First-principles data

crystal; symmetry; theory; result
ordered ScHf0.5Zr0.5NO2; #5; r2SCAN meta-GGA; "volume of the unit cell 247.4 Å³; number of atoms in the cell 20"
GaB3N4; #215; HSE06 hybrid DFT; volume of the unit cell (8 atoms) 56.72 Å³
Hf4CN2; I4/mmm; PET-OMat-S (machine-learned potential); "unit cell volume 190.5 Å³; number of atoms in the cell 14"
CrNi6Pb; #123; DFT (PBEsol); "volume of the unit cell (8 atoms) 95.17 Å³; volume per atom 11.90 Å³"
AlMo; I41/amd; r2SCAN meta-GGA; "unit cell volume 119.1 Å³; number of atoms in the cell 8; volume per atom 14.89 Å³"
B4P3N; #8; GFN1-xTB (tight binding); unit-cell volume (Z = 2) 166.9 Å³
PbHgSe2; P3m1; RPBE; cell volume (4 atoms) 149.9 Å³
CdMg3S4; Amm2; PW91; "unit cell volume 406.0 Å³; number of formula units Z 2"
TaGe; F-43m; SevenNet-0 (machine-learned potential); "conventional cell volume 195.4 Å³; number of formula units Z 4; volume per atom 24.42 Å³"
KLa2AgTe4; #10; r2SCAN+rVV10; "conventional cell volume (16 atoms) 574.6 Å³; volume per atom 35.91 Å³"
Hf4AlN2Te; #187; MACE-MPA-0 (machine-learned potential); "conventional cell volume (Z = 1) 130.2 Å³; volume per atom 16.28 Å³"
Nb2PdSn2; #74; r2SCAN meta-GGA; "volume of the unit cell (100 atoms) 1964 Å³; volume per atom 19.64 Å³"
Ba2PtSe; #166; DFT (PBEsol); "conventional cell volume (hexagonal axes) 400.3 Å³; number of atoms in the cell 12; volume per atom 33.36 Å³"
FeB4O7; #63; PBE+U; "unit cell volume 380.6 Å³; number of formula units Z 4"
V3PdCu; P4/nmm; r2SCAN meta-GGA; cell volume (Z = 2) 133.7 Å³
Ta3Ru4Ti; #139; r2SCAN meta-GGA; "unit cell volume 246.3 Å³; number of atoms in the cell 16"